Simulation summary

At the PBEsol level, Nd2TbTaN4 (C2/c) shows a cell volume per atom of 14.0 Å³/atom. According to HISS, Hf2ZrO (Cc) (+1% biaxial strain in the (001) plane) has a cell volume per atom of 17.6 Å³/atom. According to MACE-MPA-0 (machine-learned potential), LuLiO2 (P63/mmc) has a cell volume per atom of 14.4 Å³/atom. According to r2SCAN+rVV10, Rb3PaU2Te6 (C2/m) has a cell volume per atom of 37.9 Å³/atom. At the r2SCANh level, AcScTeO6 (P312) (+2% strain applied along the [0001] axis) shows a cell volume per atom of 14.8 Å³/atom. At the r²SCAN level, CaAu2Si (Cmcm) shows a cell volume per atom of 19.3 Å³/atom. At the r²SCAN level, Ba2Cu5Si2 (C2/m) shows a cell volume per atom of 22.2 Å³/atom. At the r²SCAN level, FeGaB (Pnma) shows a cell volume per atom of 10.2 Å³/atom.